Calculations on CuPdRhSe4 (copper palladium rhodium selenide) in Imma with r2SCAN meta-GGA yield a formation energy of -0.41 eV per atom. Calculations on Cs2AlHF4 in P4/mmm with r²SCAN shifted to the HSE06 gap yield a refractive index at long wavelengths of 1.48, an electronic permittivity of 2.18, a refractive index at 589 nm of 1.49, a birefringence at long wavelengths of 0.043, a birefringence at 589 nm of 0.046 and a Abbe number of 67. Calculations on BaCa7Nb8O24(O2)4 in P1 with r2SCAN meta-GGA yield a shear modulus of 34 GPa and a Young's modulus of 92 GPa. Calculations on Ba2HgTeO6 in C2/m with r2SCAN meta-GGA yield an electron mass (at 19° from the normal to the bc plane) of 0.45 m_e, an electron mass (along b) of 0.57 m_e and an electron mass (at 19° from c) of 0.66 m_e. With r2SCAN meta-GGA, we obtain for TlCuFe2Se2S2 in C2/m a net magnetic moment of 0.00 μB per atom. Calculations on LiBa3NbO6 (lithium barium niobium oxide) in R-3c with r2SCAN meta-GGA yield a mean Bader charge (Li) of 0.91 e, a mean Bader charge (Ba) of 1.54 e, a mean Bader charge (Nb) of 2.79 e and a mean Bader charge (O) of -1.39 e. With HSE06 hybrid DFT, we obtain for a (110) slab of SrNi2In2 intermetallic in C2/m (11.4 Å film) (remark: doubtful: it includes the strain energy of another functional's geometry) a surface energy of 0.92 J/m². With r²SCAN+U, we obtain for a (0001) slab of Cr(IO3)(SeO3) in P3 a surface energy of 0.71 J/m². With r²SCAN with HSE06 band edges, we obtain for Al on Mg's site in diopside (CaMgSi2O6) in C2/c (remark: further charges may be stable) a transition level above valence band (+1/-1) of 5.96 eV and a transition level below conduction band (+1/-1) of 1.05 eV. With r2SCAN meta-GGA, we obtain for Ni3SiB in C2/m an elastic constant (C11) of 354 GPa, an elastic constant (C12) of 156 GPa, an elastic constant (C13) of 154 GPa, an elastic constant (C22) of 245 GPa, an elastic constant (C23) of 180 GPa and an elastic constant (C33) of 386 GPa. Calculations on TlAsF6 in R-3 with r2SCAN meta-GGA (remark: doubtful: two programs disagree under PBEsol) yield a calculated band gap of 5.44 eV. With r²SCAN+rVV10, we obtain for C2H3BF4LiN in P2_1/c an electron mass within layers of 10 m_e, an electron density of states mass of 10 m_e, an effective density of conduction states at 300 K of 8.3e+20 per cm³, a distance to the next conduction band of 0.00 eV, a hole mass of 17 m_e and a hole mass within layers of 18 m_e.